compound & space group & theory & remark & net magnetic moment [μB per formula unit] \\
\hline
Ni$_7$Ge & Fm-3m & DFT-r2SCAN & - & 3.79 \\
HfZrC$_2$ & Fd-3m & DFT-r2SCAN & - & 0.00 \\
GeSb2Se6 & Cm & r2SCAN+rVV10 & - & 0.00 \\
ZnSiBi$_2$ & P-4m2 & r2SCAN+rVV10 & - & 0.00 \\
RbLuInF$_7$ & Cc & DFT-r2SCAN & - & 0.00 \\
CsCuTeSe3 & P213 & DFT-r2SCAN & - & 0.00 \\
Y3Ni4As4 & Immm & DFT-r2SCAN & - & 0.00 \\
Sm$_2$Ni$_2$In & Cmmm & DFT-r2SCAN & 4f moments left out & 0.00 \\
Sr$_2$WO$_5$ & Pnma & DFT-HSE06 & - & 0.00 \\
Rb$_4$PuO$_5$ & I4/m & r2SCAN+U & - & 0.00 \\
Ag$_2$CuAsO$_4$ & P1 & DFT-r2SCAN & - & 0.00 \\
Sc$_2$Hf$_2$Ag & I4/mmm & DFT-r2SCAN & - & 1.3 \\
Li$_4$MnOCl$_4$ & P3m1 & DFT-r2SCAN & - & 0.00 \\
SrCuScF6 & P21 & DFT-r2SCAN & - & 0.00 \\
Ti$_2$FeAuCo$_2$Al$_2$ & P-4m2 & PBEsol+SOC & not the ground state & 1.16 \\
BaNiPoO$_6$ & P312 & r2SCAN+rVV10 & - & 0.00 \\
NiPd$_5$Pt$_2$ & I4/mmm & DFT-r2SCAN & - & 3.41 \\
Al$_2$SbP & I-42d & DFT-r2SCAN & - & 0.00 \\
K$_4$MgMn$_3$F$_{12}$ & Im-3m & DFT-r2SCAN & another spin order may be lower & 5.0 \\
silicon diselenide (SiSe$_2$) & I4$_1$/acd & DFT-r2SCAN & - & 0.00 \\
lithium gadolinium fluoride (LiGdF$_4$) & I4$_1$/a & DFT-HSE06 & in its own antiferromagnetic order & 0.00 \\
lanthanum(III) molybdate (La$_2$Mo$_3$O$_{12}$) & C2/c & DFT-r2SCAN & - & 0.00 \\
Li$_2$Ti$_2$CO$_2$ & R-3m & DFT-r2SCAN & - & 0.00 \\
Lu2Be3Si3C6 & P31m & DFT-r2SCAN & - & 0.00 \\